Crystal & Space group & Theory & Result \\
\hline
Cu2InGaO4 & P-3m1 & AM05 & cell volume 98.75 Å³; number of atoms in the cell 8 \\
PdPtNi2Ge2 & P21/m & MACE-MPA-0 (machine-learned potential) & volume of the conventional unit cell (12 atoms) 167.5 Å³ \\
rutile magnesium fluoride & P4$_2$/mnm & r²SCAN+rVV10 & volume of the conventional unit cell (6 atoms) 64.44 Å³ \\
tetragonal Fe$_3$GaMn$_3$P & P$\bar{4}$m2 & SevenNet-l3i5 (machine-learned potential) & unit-cell volume (Z = 1) 93.32 Å³ \\
rhombohedral N$_7$NbTi$_4$Zr$_2$ & R$\bar{3}$m & PET-MAD-S 1.6 (machine-learned potential) & unit cell volume (hexagonal axes, 42 atoms) 439.2 Å³ \\
monoclinic HfPtSSe$_3$ & Pm & DFT (LDA) & cell volume 125.0 Å³; number of atoms in the cell 6 \\
TiTaCo2Si2 & Amm2 & r²SCAN+rVV10 & volume of the unit cell (12 atoms) 154.4 Å³ \\
L12 Co$_3$Ta & Pm$\bar{3}$m & PET-OMat-S (machine-learned potential) & unit cell volume (Z = 1) 48.05 Å³ \\
Ag2In2TeSe3 & C2 & hybrid DFT (HSE06) & unit cell volume 474.7 Å³; number of formula units Z 2 \\
MgAg3 & I4/mmm & DFT (r2SCAN) & conventional cell volume 139.6 Å³; number of formula units Z 2 \\
Ca3Nb3Ir6Al2Zn & F222 & DFT (r2SCAN) & unit cell volume (60 atoms) 1152 Å³ \\
tetragonal Al$_8$NiSc$_2$ & P4/mmm & MACE-MPA-0 (machine-learned potential) & volume of the unit cell (11 atoms) 182.2 Å³ \\
orthorhombic GaLi$_3$P$_2$ & Cmce & DFT (r2SCAN) & cell volume (48 atoms) 786.7 Å³ \\
cubic C$_4$CuGaP$_4$ & P$\bar{4}$3m & DFT (LDA) & unit cell volume 280.4 Å³; number of formula units Z 1 \\
ilmenite-type NiO$_3$Ti & - & MACE-MPA-0 (machine-learned potential) & unit cell volume (hexagonal axes, 30 atoms) 313.3 Å³ \\
ZrPdSn & F-43m & hybrid DFT (HSE06) & volume of the unit cell (Z = 4) 254.6 Å³ \\